{"compound": "Y3Pd3Ag2", "space_group": "P6_3/mcm, No. 193", "method": "DFT (r2SCAN)", "wavelength at the reflectance minimum [nm]": 460, "reflectivity at the bottom of the spectral dip [%]": 31}
{"compound": "ZnGaAl", "space_group": "I4mm, No. 107", "method": "DFT (r2SCAN)", "wavelength at the reflectance minimum [nm]": 730, "reflectivity at the bottom of the spectral dip [%]": 84}
{"compound": "HfNiRhAl", "space_group": "F-43m, No. 216", "method": "DFT (r2SCAN)", "wavelength at the reflectance minimum [nm]": 580, "reflectivity at the bottom of the spectral dip [%]": 37}
{"compound": "Ir3Ga4", "space_group": "R-3m, No. 166", "method": "DFT (r2SCAN)", "wavelength at the reflectance minimum [nm]": 650, "reflectivity at the bottom of the spectral dip [%]": 45}
{"compound": "Mn7Co", "space_group": "Im-3m, No. 229", "method": "DFT (r2SCAN)", "wavelength at the reflectance minimum [nm]": 490, "reflectivity at the bottom of the spectral dip [%]": 39}
{"compound": "Ba3Pt2Ag2Zn4", "space_group": "P-3m1, No. 164", "method": "DFT (r2SCAN)", "wavelength at the reflectance minimum [nm]": 440, "reflectivity at the bottom of the spectral dip [%]": 46}
{"compound": "LaRh2Sn2", "space_group": "I4/mmm, No. 139", "method": "DFT (r2SCAN)", "wavelength at the reflectance minimum [nm]": 460, "reflectivity at the bottom of the spectral dip [%]": 38}
{"compound": "La3BiN", "space_group": "Pm-3m, No. 221", "method": "r2SCAN+rVV10", "wavelength at the reflectance minimum [nm]": 520, "reflectivity at the bottom of the spectral dip [%]": 13}